crystal	symmetry	functional	result
KLaMoO₆Ta	C2/c	r²SCAN	density ρ 7.02 g/cm3; E_coh 6.41 eV atom⁻¹
Ba7Mg	P4/mmm	r²SCAN	density ρ 3.33 g/cm3; E_coh 2.02 eV atom⁻¹; N(E_F) 0.83 per eV per atom
Al₃NaO₉V₂	P3̄	r²SCAN	density ρ 4.01 g/cm3; E_hull (compound itself excluded from the hull) 58 meV per atom; E_coh 6.01 eV atom⁻¹
MgThF6	R-3	r²SCAN	density ρ 4.84 g/cm3; E_hull (compound itself excluded from the hull) 81 meV per atom; E_coh 5.75 eV atom⁻¹
ClNbO₄	P2₁	r2SCAN+rVV10	density ρ 3.72 g/cm3; E_hull (compound itself excluded from the hull) 223 meV per atom; E_coh 4.79 eV atom⁻¹
AsTe₃Tl₃	R3m	r2SCAN+rVV10	density ρ 7.52 g/cm3; E_coh 2.68 eV atom⁻¹; N(E_F) 0.147 per eV per atom
CaH₂HfO₄	P2₁/c	r2SCAN+rVV10	density ρ 5.69 g/cm3; E_hull (compound itself excluded from the hull) 41 meV per atom; E_coh 5.81 eV atom⁻¹
CrO₃V	R3m	r2SCAN+U	density ρ 4.82 g/cm3; E_hull (compound itself excluded from the hull) 147 meV per atom; N(E_F) 0.26 per eV per atom